Rh2GeSb (space group Pmn21) by DFT-r2SCAN → reflectance at 450 nm 49 %, reflectance at 550 nm 53 %, reflectance at 633 nm 52 %, reflectance at 650 nm 52 %
tetragonal SrPt₂Si₂ (space group P4/nmm) by DFT-r2SCAN → reflectance at 450 nm 44 %, reflectance at 550 nm 63 %, reflectance at 633 nm 63 %, reflectance at 650 nm 64 %
orthorhombic Ca₃Sn₄ (space group Immm) by DFT-r2SCAN → reflectance at 450 nm 47 %, reflectance at 550 nm 43 %, reflectance at 633 nm 41 %, reflectance at 650 nm 40 %
hexagonal Ca₃PtIn₃Sn₂ (space group P6̄2m) by DFT-r2SCAN → reflectance at 450 nm 50 %, reflectance at 550 nm 61 %, reflectance at 633 nm 60 %, reflectance at 650 nm 59 %
orthorhombic ScRuPtAl (space group Pmmm) by DFT-r2SCAN → reflectance at 450 nm 45 %, reflectance at 550 nm 55 %, reflectance at 633 nm 58 %, reflectance at 650 nm 58 %
tetragonal La₂Rh₃CuSi₄ (space group P4̄m2) by DFT-r2SCAN → reflectance at 450 nm 38 %, reflectance at 550 nm 46 %, reflectance at 633 nm 55 %, reflectance at 650 nm 55 %
Ca2Pt4InGe3 (space group P-4m2) by DFT-r2SCAN → reflectance at 450 nm 46 %, reflectance at 550 nm 61 %, reflectance at 633 nm 64 %, reflectance at 650 nm 63 %
orthorhombic Nb₃ZnN (space group Cmcm) by DFT-r2SCAN → reflectance at 450 nm 53 %, reflectance at 550 nm 55 %, reflectance at 633 nm 57 %, reflectance at 650 nm 57 %
orthorhombic Pd₃Cu₃Al₂ (space group Pmmm) by DFT-r2SCAN → reflectance at 450 nm 54 %, reflectance at 550 nm 60 %, reflectance at 633 nm 63 %, reflectance at 650 nm 64 %
orthorhombic Sr₂RhAuIn₄ (space group Amm2) by DFT-r2SCAN → reflectance at 450 nm 53 %, reflectance at 550 nm 49 %, reflectance at 633 nm 51 %, reflectance at 650 nm 51 %
monoclinic Sr₅LaSe₆ (space group C2/m) by r2SCAN+rVV10 → reflectance at 450 nm 16 %, reflectance at 550 nm 12 %, reflectance at 633 nm 10 %, reflectance at 650 nm 9 %
LaCuZn (space group Pnma) by DFT-r2SCAN → reflectance at 450 nm 54 %, reflectance at 550 nm 62 %, reflectance at 633 nm 63 %, reflectance at 650 nm 64 %
hexagonal MgRh₆Si₄ (space group P6̄m2) by DFT-r2SCAN → reflectance at 450 nm 49 %, reflectance at 550 nm 48 %, reflectance at 633 nm 52 %, reflectance at 650 nm 52 %
tetragonal Hf₂RhGa₂ (space group P4/mbm) by DFT-r2SCAN → reflectance at 450 nm 51 %, reflectance at 550 nm 46 %, reflectance at 633 nm 46 %, reflectance at 650 nm 46 %
tetragonal LaPd₂Al₂ (space group P4/nmm) by DFT-r2SCAN → reflectance at 450 nm 49 %, reflectance at 550 nm 59 %, reflectance at 633 nm 66 %, reflectance at 650 nm 67 %
orthorhombic Ta₂Zn₃Al₃ (space group Pmmm) by DFT-r2SCAN → reflectance at 450 nm 47 %, reflectance at 550 nm 46 %, reflectance at 633 nm 46 %, reflectance at 650 nm 46 %
orthorhombic Y₂RhSn₄ (space group Amm2) by DFT-r2SCAN → reflectance at 450 nm 50 %, reflectance at 550 nm 52 %, reflectance at 633 nm 52 %, reflectance at 650 nm 52 %
SrNiGa4 (space group Cmcm) by DFT-r2SCAN → reflectance at 450 nm 62 %, reflectance at 550 nm 68 %, reflectance at 633 nm 71 %, reflectance at 650 nm 71 %
NiAs-type ZrTe (space group P63/mmc) by DFT-r2SCAN → reflectance at 450 nm 47 %, reflectance at 550 nm 50 %, reflectance at 633 nm 51 %, reflectance at 650 nm 52 %
tetragonal YAg₈Zn₄ (space group I4/mmm) by DFT-r2SCAN → reflectance at 450 nm 66 %, reflectance at 550 nm 76 %, reflectance at 633 nm 79 %, reflectance at 650 nm 80 %
rhombohedral Y₂BiS (space group R3̄m) by r2SCAN+rVV10 → reflectance at 450 nm 39 %, reflectance at 550 nm 32 %, reflectance at 633 nm 31 %, reflectance at 650 nm 31 %
monoclinic Pd₆AgAu₅ (space group P2/m) by DFT-r2SCAN → reflectance at 450 nm 50 %, reflectance at 550 nm 56 %, reflectance at 633 nm 60 %, reflectance at 650 nm 61 %
rhombohedral ZnAl (space group R3̄m) by DFT-r2SCAN → reflectance at 450 nm 85 %, reflectance at 550 nm 79 %, reflectance at 633 nm 75 %, reflectance at 650 nm 75 %
tetragonal RuRh₄Al₅ (space group P4/mmm) by DFT-r2SCAN → reflectance at 450 nm 43 %, reflectance at 550 nm 45 %, reflectance at 633 nm 50 %, reflectance at 650 nm 51 %